Compound & Symmetry & Functional & Remark & Result \\
\hline
Ni2MoO5 & I4_1/amd & DFT (r2SCAN) & - & net magnetic moment 0.00 μB/formula unit \\
Sr2Ca9O11 & P-1 & DFT (r2SCAN) & - & total spin moment per formula unit 0.00 μB \\
NaLa2TaO6 & R-3 & r2SCANh & - & total magnetic moment per formula unit 0.00 μB \\
TaFeNi14 & P4/mmm & DFT (r2SCAN) & - & net magnetic moment per formula unit 10.86 μB \\
Ba4Sn2Bi5 & P2/m & r2SCAN+rVV10 & - & total magnetic moment per formula unit 0.00 μB \\
MgZrIr2Sb2 & I-42d & DFT (r2SCAN) & - & net magnetic moment per formula unit 0.00 μB \\
SrY2F8 & C2/m & DFT (r2SCAN) & - & total magnetic moment 0.00 μB/formula unit \\
CrVO2Cl2 & Pmm2 & r2SCAN+U+rVV10 & - & total spin moment 3.0 μB per formula unit \\
Nd3Cu4Si4 & Immm & DFT (r2SCAN) & 4f moments left out & total magnetic moment per formula unit 0.00 μB \\
CrPd2Ni3P3 & Amm2 & rVV10 & another spin order may be lower & total spin moment 1.63 μB/formula unit \\
MnFeAu4Ag12 & P-1 & DFT (PBEsol) & another spin order may be lower & magnetic moment 7.28 μB per formula unit \\
Al3UMo4O20 & P1 & r2SCAN+U & - & net moment 0.00 μB/formula unit \\